DFT results

With WC, we obtain for tetragonal TiSnO$_{3}$ in #99 a harmonic mean of the directional hole effective masses of 0.465 m_e.
With r2SCAN + SOC, we obtain for CaPdBN in P4/nmm (remark: The undoped crystal's own electrons and holes change the coefficient by 10 μV/K or more up to 10²⁰ per cm³ at 300 K, up to 10²¹ at 600 K and up to 10²¹ at 900 K, and the second set's often at heavier doping and lower temperature too. Those values, of which some even have their sign reversed, hang on the overlap, and on giving electrons and holes the same relaxation time. r2SCAN can close a real gap. HSE06 gives these bands no gap) a ratio of a-axis electrical conductivity to relaxation time at 300 K without doping of 82 ×10¹⁸ per Ω m s, a ratio of a-axis electrical conductivity to relaxation time at 600 K without doping of 100 ×10¹⁸ per Ω m s, a ratio of a-axis electrical conductivity to relaxation time at 900 K without doping of 130 ×10¹⁸ per Ω m s, an undoped electrical conductivity over relaxation time along the c axis at 300 K of 15 ×10¹⁸ per Ω m s, an undoped electrical conductivity over relaxation time along the c axis at 600 K of 18 ×10¹⁸ per Ω m s and an undoped electrical conductivity over relaxation time along the c axis at 900 K of 22 ×10¹⁸ per Ω m s.
Calculations on electrons in BaSrZr2O6 in Cmmm with HSE06 + SOC yield a maximum power factor divided by relaxation time at 300 K with a Seebeck coefficient magnitude of at least 100 μV/K of 7.5 ×10¹⁰ W/(m K² s) and a maximum power factor divided by relaxation time at 600 K with a Seebeck coefficient magnitude of at least 100 μV/K of 28 ×10¹⁰ W/(m K² s).
Calculations on electrons in Zr2TlC in P63/mmc with HSE06 + SOC yield a 900 K Seebeck coefficient when doped to 1e+18 carriers per cubic centimeter of 13 μV/K, a 900 K Seebeck coefficient when doped to 1e+19 carriers per cubic centimeter of 13 μV/K, a 900 K Seebeck coefficient when doped to 1e+20 carriers per cubic centimeter of 13 μV/K and a 900 K Seebeck coefficient when doped to 1e+21 carriers per cubic centimeter of 14 μV/K.